First-principles data

monoclinic C14H14O7Zn (space group P2_1, monoclinic) was studied in r2SCAN+rVV10, where its EFG tensor eigenvalue Vzz for Zn equals -5.81 ×10²¹ V/m², its EFG asymmetry parameter η at the Zn site equals 0.14, its unsigned quadrupole coupling constant (QCC) of Zn equals 17.1 MHz and its highest-frequency Zn NQR line equals 5.12 MHz.
Li4ZrS4 (space group C2/m) was studied in r2SCAN, where its EFG tensor eigenvalue Vzz for Zr equals -4.66 ×10²¹ V/m², its EFG asymmetry parameter η at the Zr site equals 0.12, its unsigned quadrupole coupling constant (QCC) of Zr equals 19.8 MHz and its highest-frequency Zr NQR line equals 5.94 MHz.
Within r2SCAN, monoclinic Ca2Rh3P2 (space group C2/m, monoclinic) is found to have an EFG tensor eigenvalue Vzz for Ca of 2.27 ×10²¹ V/m², an EFG asymmetry parameter η at the Ca site of 0.78, an unsigned quadrupole coupling constant (QCC) of Ca of 2.24 MHz, a highest-frequency Ca NQR line of 0.448 MHz, an EFG tensor eigenvalue Vzz for P of -1.68 ×10²¹ V/m² and an EFG asymmetry parameter η at the P site of 0.38.
Within r2SCAN+U, monoclinic Ba2EuPuO6 (space group P2_1/c, monoclinic) is found to have an EFG tensor eigenvalue Vzz for Ba of -7.32 ×10²¹ V/m², an EFG asymmetry parameter η at the Ba site of 0.23, an unsigned quadrupole coupling constant (QCC) of Ba of 41.7 MHz and a highest-frequency Ba NQR line of 21.1 MHz.
Within r2SCAN, monoclinic Ti4NSe5 (space group C2/m, monoclinic) is found to have an EFG tensor eigenvalue Vzz for N of -2.36 ×10²¹ V/m², an EFG asymmetry parameter η at the N site of 0.21, an unsigned quadrupole coupling constant (QCC) of N of 1.17 MHz and a highest-frequency N NQR line of 0.939 MHz.
Rb2SrThSe4 (space group P2/m) was studied in r2SCAN+rVV10, where its EFG tensor eigenvalue Vzz for Sr equals 2.92 ×10²¹ V/m², its EFG asymmetry parameter η at the Sr site equals 0.32, its unsigned quadrupole coupling constant (QCC) of Sr equals 21.6 MHz, its highest-frequency Sr NQR line equals 3.56 MHz, its EFG tensor eigenvalue Vzz for Th equals 17.2 ×10²¹ V/m² and its EFG asymmetry parameter η at the Th site equals 0.94.
Within r2SCAN, PbPa2F11 (space group Ibam) is found to have an EFG tensor eigenvalue Vzz for Pb of 5.44 ×10²¹ V/m² and an EFG asymmetry parameter η at the Pb site of 0.55.
Within r2SCAN, tetragonal Ti2CoAg (space group P4/mmm, tetragonal) is found to have an EFG tensor eigenvalue Vzz for Ti of 1.70 ×10²¹ V/m², an EFG asymmetry parameter η at the Ti site of 0.00, an unsigned quadrupole coupling constant (QCC) of Ti of 10.2 MHz, a highest-frequency Ti NQR line of 2.18 MHz, an EFG tensor eigenvalue Vzz for Co of 1.60 ×10²¹ V/m² and an EFG asymmetry parameter η at the Co site of 0.00.